{"formula": "In₂PdZr₆", "sg": "P6̄2m", "xc": "r2SCAN", "plasma frequency ωp [eV]": 2.22, "Fermi velocity vF (rms) [×10⁵ m/s]": 2.14, "product of electrical resistivity ρ and carrier mean free path λ [×10⁻¹⁶ Ω m²]": 23.8, "smallest principal plasma frequency [eV]": 1.62, "largest principal plasma frequency [eV]": 3.08, "resistivity–mean free path product along the best axis [×10⁻¹⁶ Ω m²]": 14.0}
{"formula": "AlBr₃ (aluminium bromide)", "sg": "C2/m", "xc": "r2SCAN", "r2SCAN-calculated gap in the absence of spin-orbit effects [eV]": 4.17}
{"formula": "Rh₅Mg₂ScP₂", "sg": "P4/mbm", "xc": "r2SCAN", "L*": 73, "a* coordinate in CIELAB color space": 5, "color parameter b*": 3, "chroma C*": 6}
{"formula": "Sc₂S₃ (scandium sesquisulfide)", "sg": "Fddd", "case": "Sc-site Sb (site 1 of 2), sublattice concentration 1/16", "xc": "HSE06", "substitution energy E_sub [eV]": 5.20}
{"formula": "CuPaSi", "sg": "P6₃/mmc", "xc": "r2SCAN", "plasma frequency ωp [eV]": 1.28, "Fermi velocity vF (rms) [×10⁵ m/s]": 1.84, "product of electrical resistivity ρ and carrier mean free path λ [×10⁻¹⁶ Ω m²]": 59.3, "smallest principal plasma frequency [eV]": 1.20, "largest principal plasma frequency [eV]": 1.43, "resistivity–mean free path product along the best axis [×10⁻¹⁶ Ω m²]": 49.1}
{"formula": "Ir4Bi4TeSe3", "sg": "R3", "xc": "HISS", "calculated energy gap [eV]": 1.39}
{"formula": "PtIn2", "sg": "Fm-3m", "xc": "r2SCAN", "G-modulus [GPa]": 31.4, "Young's modulus E [GPa]": 85.8, "Poisson coefficient": 0.37, "calculated density [g cm⁻³]": 10.7, "B [GPa]": 108, "universal anisotropy factor AU": 0.02, "lab value": "density = 10.94 g/cm³ (damiaoite)"}
{"formula": "AuCu₂Ge", "sg": "Pmmn", "xc": "r2SCAN", "V/N [Å³/atom]": 14.2}